Calculations on C4H18CaCl2O8 (C2/c) with r2SCAN+rVV10 yield a me* along [101̄] of 0.58 m_e, an effective mass of electrons at an angle of 18° to [101] of 0.86 m_e and an effective mass of electrons along the crystallographic b axis of 0.90 m_e.
Calculations on CaAu₂Sn₂ (I4/mmm, #139) with r2SCAN+rVV10 yield a density of states within about 0.2 eV of the Fermi energy of 0.316 states/eV per atom.